Simulation summary

compound, symmetry, theory, result
beta-glycine (C2H5O2N), #4, r²SCAN+rVV10, EFG Vzz (N) 2.81 ×10²¹ V/m²; asymmetry parameter of the electric field gradient at N 0.49; unsigned quadrupole coupling constant (QCC) of N 1.39 MHz; position of the highest-frequency peak in the nitrogen NQR spectrum 1.21 MHz
H3O6P2Rb, #2, r²SCAN, EFG Vzz (Rb) 1.30 ×10²¹ V/m²; asymmetry parameter of the electric field gradient at Rb 0.75; unsigned quadrupole coupling constant (QCC) of Rb 4.19 MHz; position of the highest-frequency peak in the rubidium NQR spectrum 2.28 MHz
CdPS4Tl, #11, r²SCAN+rVV10, EFG Vzz (Tl) 6.76 ×10²¹ V/m²; asymmetry parameter of the electric field gradient at Tl 0.00; EFG Vzz (Cd) -6.92 ×10²¹ V/m²; asymmetry parameter of the electric field gradient at Cd 0.54; EFG Vzz (P) -0.65 ×10²¹ V/m²; asymmetry parameter of the electric field gradient at P 0.97
CaRh2O4, Pnma, r²SCAN, EFG Vzz (Ca) -0.96 ×10²¹ V/m²; asymmetry parameter of the electric field gradient at Ca 0.16; unsigned quadrupole coupling constant (QCC) of Ca 0.946 MHz; position of the highest-frequency peak in the calcium NQR spectrum 0.202 MHz
Ta4Cr, I4/m, r²SCAN, EFG Vzz (Ta) -1.15 ×10²¹ V/m²; asymmetry parameter of the electric field gradient at Ta 0.27; unsigned quadrupole coupling constant (QCC) of Ta 88.1 MHz; position of the highest-frequency peak in the tantalum NQR spectrum 18.7 MHz; EFG Vzz (Cr) -1.02 ×10²¹ V/m²; asymmetry parameter of the electric field gradient at Cr 0.00
Au5BiMn, #123, r²SCAN, EFG Vzz (Mn) -0.32 ×10²¹ V/m²; asymmetry parameter of the electric field gradient at Mn 0.85; unsigned quadrupole coupling constant (QCC) of Mn 2.52 MHz; position of the highest-frequency peak in the manganese NQR spectrum 0.683 MHz; EFG Vzz (Bi) 11.4 ×10²¹ V/m²; asymmetry parameter of the electric field gradient at Bi 0.22
Cs3Pb4Cl12, Im-3, r²SCAN+rVV10, EFG Vzz (Cs) -3.39 ×10²¹ V/m²; asymmetry parameter of the electric field gradient at Cs 0.59; unsigned quadrupole coupling constant (QCC) of Cs 0.281 MHz; position of the highest-frequency peak in the cesium NQR spectrum 0.058 MHz; EFG Vzz (Pb) 5.11 ×10²¹ V/m²; asymmetry parameter of the electric field gradient at Pb 0.00
CaAgGa4, Cmcm, r²SCAN, EFG Vzz (Ca) 1.15 ×10²¹ V/m²; asymmetry parameter of the electric field gradient at Ca 0.04; unsigned quadrupole coupling constant (QCC) of Ca 1.14 MHz; position of the highest-frequency peak in the calcium NQR spectrum 0.243 MHz; EFG Vzz (Ag) -1.57 ×10²¹ V/m²; asymmetry parameter of the electric field gradient at Ag 0.05
Rb3Zn2VF9, P-3m1, r²SCAN+U, EFG Vzz (Zn) 0.043 ×10²¹ V/m²; asymmetry parameter of the electric field gradient at Zn 0.00; unsigned quadrupole coupling constant (QCC) of Zn 0.126 MHz; position of the highest-frequency peak in the zinc NQR spectrum 0.038 MHz; EFG Vzz (V) -0.021 ×10²¹ V/m²; asymmetry parameter of the electric field gradient at V 0.00
CsCuF5Pd, #74, r²SCAN+U, EFG Vzz (Cs) 10.5 ×10²¹ V/m²; asymmetry parameter of the electric field gradient at Cs 0.24; unsigned quadrupole coupling constant (QCC) of Cs 0.871 MHz; position of the highest-frequency peak in the cesium NQR spectrum 0.186 MHz; EFG Vzz (Cu) 30.7 ×10²¹ V/m²; asymmetry parameter of the electric field gradient at Cu 0.02
Cl3NNd2, #60, r²SCAN, EFG Vzz (N) -0.91 ×10²¹ V/m²; asymmetry parameter of the electric field gradient at N 0.43; unsigned quadrupole coupling constant (QCC) of N 0.452 MHz; position of the highest-frequency peak in the nitrogen NQR spectrum 0.388 MHz
Cs2Er2NpS6, #12, r²SCAN+rVV10, EFG Vzz (Cs) -13.7 ×10²¹ V/m²; asymmetry parameter of the electric field gradient at Cs 0.04; unsigned quadrupole coupling constant (QCC) of Cs 1.14 MHz; position of the highest-frequency peak in the cesium NQR spectrum 0.244 MHz
K2AgClF6, P-1, r²SCAN, EFG Vzz (K) -1.29 ×10²¹ V/m²; asymmetry parameter of the electric field gradient at K 0.88; unsigned quadrupole coupling constant (QCC) of K 1.88 MHz; position of the highest-frequency peak in the potassium NQR spectrum 1.05 MHz; EFG Vzz (Ag) -22.7 ×10²¹ V/m²; asymmetry parameter of the electric field gradient at Ag 0.01
InSe3Te, #11, r²SCAN+rVV10, EFG Vzz (In) 2.52 ×10²¹ V/m²; asymmetry parameter of the electric field gradient at In 0.25; unsigned quadrupole coupling constant (QCC) of In 47.0 MHz; position of the highest-frequency peak in the indium NQR spectrum 7.80 MHz; EFG Vzz (Te) -57.7 ×10²¹ V/m²; asymmetry parameter of the electric field gradient at Te 0.03
AgBaLiS4Si, #82, r²SCAN, EFG Vzz (Ba) -1.83 ×10²¹ V/m²; asymmetry parameter of the electric field gradient at Ba 0.00; unsigned quadrupole coupling constant (QCC) of Ba 10.5 MHz; position of the highest-frequency peak in the barium NQR spectrum 5.23 MHz; EFG Vzz (Si) 0.25 ×10²¹ V/m²; asymmetry parameter of the electric field gradient at Si 0.00
Rb2ZrCl2F4, C2/m, r²SCAN, EFG Vzz (F) -2.07 ×10²¹ V/m²; asymmetry parameter of the electric field gradient at F 0.99
AlBiS3, #40, r²SCAN+rVV10, EFG Vzz (Bi) -3.21 ×10²¹ V/m²; asymmetry parameter of the electric field gradient at Bi 0.53; unsigned quadrupole coupling constant (QCC) of Bi 32.7 MHz; position of the highest-frequency peak in the bismuth NQR spectrum 5.33 MHz; EFG Vzz (Al) -2.14 ×10²¹ V/m²; asymmetry parameter of the electric field gradient at Al 0.64
C10H10N2S6Zn, C2/c, r²SCAN+rVV10, EFG Vzz (N) -6.14 ×10²¹ V/m²; asymmetry parameter of the electric field gradient at N 0.13; unsigned quadrupole coupling constant (QCC) of N 3.03 MHz; position of the highest-frequency peak in the nitrogen NQR spectrum 2.37 MHz; EFG Vzz (Zn) -2.30 ×10²¹ V/m²; asymmetry parameter of the electric field gradient at Zn 0.05
OSiY, #166, r²SCAN, EFG Vzz (Y) 2.52 ×10²¹ V/m²; asymmetry parameter of the electric field gradient at Y 0.00; EFG Vzz (Si) -3.40 ×10²¹ V/m²; asymmetry parameter of the electric field gradient at Si 0.00; EFG Vzz (O) -0.81 ×10²¹ V/m²; asymmetry parameter of the electric field gradient at O 0.00
Cr8Mn, #139, r²SCAN, EFG Vzz (Mn) 0.78 ×10²¹ V/m²; asymmetry parameter of the electric field gradient at Mn 0.00; unsigned quadrupole coupling constant (QCC) of Mn 6.19 MHz; position of the highest-frequency peak in the manganese NQR spectrum 1.86 MHz
NiVSe3, Ama2, r²SCAN+rVV10, EFG Vzz (Ni) -2.75 ×10²¹ V/m²; asymmetry parameter of the electric field gradient at Ni 0.36; unsigned quadrupole coupling constant (QCC) of Ni 10.8 MHz; position of the highest-frequency peak in the nickel NQR spectrum 5.51 MHz; EFG Vzz (V) -1.17 ×10²¹ V/m²; asymmetry parameter of the electric field gradient at V 0.70
Ni4Sc2Zn3, #64, r²SCAN, EFG Vzz (Sc) 2.56 ×10²¹ V/m²; asymmetry parameter of the electric field gradient at Sc 0.09; unsigned quadrupole coupling constant (QCC) of Sc 13.6 MHz; position of the highest-frequency peak in the scandium NQR spectrum 2.91 MHz
Pt2Rh2Ti3, #12, r²SCAN, EFG Vzz (Rh) 7.83 ×10²¹ V/m²; asymmetry parameter of the electric field gradient at Rh 0.94
Cu3NiZn4, #123, r²SCAN, EFG Vzz (Ni) 1.76 ×10²¹ V/m²; asymmetry parameter of the electric field gradient at Ni 0.00; unsigned quadrupole coupling constant (QCC) of Ni 6.88 MHz; position of the highest-frequency peak in the nickel NQR spectrum 3.44 MHz